Simulation summary

r2SCAN+rVV10 gives Zr<sub>3</sub>SbS<sub>8</sub> (space group R-3m) a per-atom electron population of the occupied Zr(4d) states of 2.6, a per-atom electron population of the occupied Sb(5s) states of 1.6, a band center ε_5s − E<sub>F</sub> of occupied Sb states of -9.44 eV, a per-atom electron population of the occupied Sb(5p) states of 2.3, a per-atom electron population of the occupied S(3p) states of 4.6 and a band center ε_3p − E<sub>F</sub> of occupied S states of -2.78 eV.
r2SCAN gives Cu2AuZn5 (space group Fmmm) a per-atom electron population of the occupied Cu(3d) states of 9.8, a band center ε_3d − E<sub>F</sub> of occupied Cu states of -3.46 eV, a per-atom electron population of the occupied Au(5d) states of 9.8, a band center ε_5d − E<sub>F</sub> of occupied Au states of -5.57 eV, a per-atom electron population of the occupied Zn(3d) states of 10 and a band center ε_3d − E<sub>F</sub> of occupied Zn states of -7.98 eV.
r2SCAN predicts that Pd<sub>15</sub>PtSn<sub>4</sub> (space group P4/mmm) has a per-atom electron population of the occupied Sn(5p) states of 2.4 and a band center ε_5p − E<sub>F</sub> of occupied Sn states of -4.32 eV.
r2SCAN gives La2CoCuGe4 (space group Amm2) a per-atom electron population of the occupied Cu(3d) states of 9.7, a band center ε_3d − E<sub>F</sub> of occupied Cu states of -3.63 eV, a per-atom electron population of the occupied Ge(4s) states of 1.4, a band center ε_4s − E<sub>F</sub> of occupied Ge states of -8.72 eV, a per-atom electron population of the occupied Ge(4p) states of 2.8 and a band center ε_4p − E<sub>F</sub> of occupied Ge states of -3.00 eV.
r2SCAN gives Cu<sub>2</sub>Au<sub>4</sub>Zn (space group I4/mmm) a per-atom electron population of the occupied Cu(3d) states of 9.8, a band center ε_3d − E<sub>F</sub> of occupied Cu states of -2.56 eV, a per-atom electron population of the occupied Au(5d) states of 9.8, a band center ε_5d − E<sub>F</sub> of occupied Au states of -4.68 eV, a per-atom electron population of the occupied Zn(3d) states of 10 and a band center ε_3d − E<sub>F</sub> of occupied Zn states of -7.81 eV.
r2SCAN predicts that LaNi<sub>2</sub>GeP (space group I4mm) has a per-atom electron population of the occupied La(5d) states of 2.3, a band center ε_5d − E<sub>F</sub> of occupied La states of -3.05 eV, a per-atom electron population of the occupied La(4f) states of 0.2, a band center ε_4f − E<sub>F</sub> of occupied La states of -2.23 eV, a per-atom electron population of the occupied Ni(3d) states of 8.9 and a band center ε_3d − E<sub>F</sub> of occupied Ni states of -2.08 eV.
r2SCAN gives Ru<sub>2</sub>ZrGe (space group Fm-3m) a per-atom electron population of the occupied Ge(4p) states of 2.7 and an occupied Ge 4p band center relative to the valence band maximum of -4.85 eV.
r2SCAN gives Sm<sub>5</sub>Ga<sub>3</sub> (space group P4/ncc) a per-atom electron population of the occupied Sm(5d) states of 2.1, a band center ε_5d − E<sub>F</sub> of occupied Sm states of -1.38 eV, a per-atom electron population of the occupied Ga(4s) states of 1.2, a band center ε_4s − E<sub>F</sub> of occupied Ga states of -6.05 eV, a per-atom electron population of the occupied Ga(4p) states of 2.4 and a band center ε_4p − E<sub>F</sub> of occupied Ga states of -1.47 eV.
r2SCAN gives Zn2In2F7 (space group C2/m) a per-atom electron population of the occupied Zn(3d) states of 10, a band center ε_3d − E<sub>F</sub> of occupied Zn states of -7.21 eV, a per-atom electron population of the occupied In(5s) states of 1.2, a band center ε_5s − E<sub>F</sub> of occupied In states of -4.21 eV, a per-atom electron population of the occupied In(5p) states of 0.7 and a band center ε_5p − E<sub>F</sub> of occupied In states of -5.80 eV.
r2SCAN gives La<sub>2</sub>Zr<sub>2</sub>O<sub>7</sub> (space group C2/m) a per-atom electron population of the occupied O(2p) states of 4.8 and an occupied O 2p band center relative to the valence band maximum of -1.43 eV.
r2SCAN+rVV10 gives CsKSnSeS2 (space group C2/m) a per-atom electron population of the occupied Cs(5p) states of 6.0, an occupied Cs 5p band center relative to the valence band maximum of -7.50 eV, a per-atom electron population of the occupied K(3p) states of 6.0, an occupied K 3p band center relative to the valence band maximum of -12.88 eV, a per-atom electron population of the occupied Sn(5s) states of 1.2 and an occupied Sn 5s band center relative to the valence band maximum of -7.81 eV.
r2SCAN predicts that TlHIF<sub>7</sub> (space group P-1) has a per-atom electron population of the occupied I(5p) states of 1.8, an occupied I 5p band center relative to the valence band maximum of -6.42 eV, a per-atom electron population of the occupied F(2p) states of 5.5 and an occupied F 2p band center relative to the valence band maximum of -3.17 eV.
r2SCAN predicts that BaAsO<sub>3</sub> (space group P1) has a per-atom electron population of the occupied O(2p) states of 5.1 and an occupied O 2p band center relative to the valence band maximum of -2.41 eV.
r2SCAN gives Ti2NbCu2Zn5 (space group P4/mbm) a per-atom electron population of the occupied Zn(3d) states of 9.9 and a band center ε_3d − E<sub>F</sub> of occupied Zn states of -7.55 eV.
r2SCAN+rVV10 predicts that Cs<sub>2</sub>KTlO<sub>3</sub> (space group C2/m) has a per-atom electron population of the occupied Tl(6p) states of 0.9, an occupied Tl 6p band center relative to the valence band maximum of -2.11 eV, a per-atom electron population of the occupied O(2p) states of 5.1 and an occupied O 2p band center relative to the valence band maximum of -0.76 eV.
r2SCAN+rVV10 gives CsAgZnCl<sub>4</sub> (space group P2<sub>1</sub>/m) a per-atom electron population of the occupied Cl(3p) states of 5.7 and an occupied Cl 3p band center relative to the valence band maximum of -2.29 eV.
r2SCAN+rVV10 predicts that Pr(HSeO3)(SeO3) (space group Pca21) has a per-atom electron population of the occupied O(2p) states of 4.8 and an occupied O 2p band center relative to the valence band maximum of -2.67 eV.
r2SCAN gives Ba<sub>6</sub>PdAg<sub>2</sub>N (space group P2<sub>1</sub>/c) a per-atom electron population of the occupied Ba(5p) states of 6.0, a band center ε_5p − E<sub>F</sub> of occupied Ba states of -14.12 eV, a per-atom electron population of the occupied Pd(4d) states of 9.7, a band center ε_4d − E<sub>F</sub> of occupied Pd states of -2.77 eV, a per-atom electron population of the occupied Ag(4d) states of 9.9 and a band center ε_4d − E<sub>F</sub> of occupied Ag states of -4.80 eV.
r2SCAN predicts that Y2Zr3Ni4 (space group P21/c) has a per-atom electron population of the occupied Y(4d) states of 2.1, a band center ε_4d − E<sub>F</sub> of occupied Y states of -2.05 eV, a per-atom electron population of the occupied Zr(4d) states of 3.2, a band center ε_4d − E<sub>F</sub> of occupied Zr states of -2.06 eV, a per-atom electron population of the occupied Ni(3d) states of 8.8 and a band center ε_3d − E<sub>F</sub> of occupied Ni states of -2.24 eV.
r2SCAN predicts that Ba2Pd6InGe (space group C2/m) has a per-atom electron population of the occupied In(5p) states of 2.3, a band center ε_5p − E<sub>F</sub> of occupied In states of -2.49 eV, a per-atom electron population of the occupied Ge(4s) states of 1.4, a band center ε_4s − E<sub>F</sub> of occupied Ge states of -9.27 eV, a per-atom electron population of the occupied Ge(4p) states of 3.0 and a band center ε_4p − E<sub>F</sub> of occupied Ge states of -3.28 eV.
r2SCAN predicts that Ti<sub>4</sub>Ir<sub>2</sub>Cu<sub>3</sub> (space group P-3m1) has a per-atom electron population of the occupied Ti(3d) states of 2.9, a band center ε_3d − E<sub>F</sub> of occupied Ti states of -2.36 eV, a per-atom electron population of the occupied Ir(5d) states of 8.0, a band center ε_5d − E<sub>F</sub> of occupied Ir states of -3.74 eV, a per-atom electron population of the occupied Cu(3d) states of 9.7 and a band center ε_3d − E<sub>F</sub> of occupied Cu states of -3.36 eV.
r2SCAN gives Fe<sub>2</sub>NbSn (space group Fm-3m) a per-atom electron population of the occupied Fe(3d) states of 6.9, a band center ε_3d − E<sub>F</sub> of occupied Fe states of -2.32 eV, a per-atom electron population of the occupied Nb(4d) states of 4.4, a band center ε_4d − E<sub>F</sub> of occupied Nb states of -2.83 eV, a per-atom electron population of the occupied Sn(5s) states of 1.3 and a band center ε_5s − E<sub>F</sub> of occupied Sn states of -9.19 eV.
r2SCAN+rVV10 predicts that SrSn<sub>2</sub>As<sub>2</sub> (space group R-3m) has a per-atom electron population of the occupied Sn(5s) states of 1.6, a band center ε_5s − E<sub>F</sub> of occupied Sn states of -7.22 eV, a per-atom electron population of the occupied Sn(5p) states of 2.2, a per-atom electron population of the occupied As(4s) states of 1.7, a band center ε_4s − E<sub>F</sub> of occupied As states of -11.50 eV and a per-atom electron population of the occupied As(4p) states of 4.1.
r2SCAN predicts that Sr<sub>2</sub>Au<sub>3</sub>In<sub>4</sub>Bi (space group P-4m2) has a per-atom electron population of the occupied Bi(6s) states of 1.7, a band center ε_6s − E<sub>F</sub> of occupied Bi states of -11.17 eV, a per-atom electron population of the occupied Bi(6p) states of 3.4 and a band center ε_6p − E<sub>F</sub> of occupied Bi states of -3.53 eV.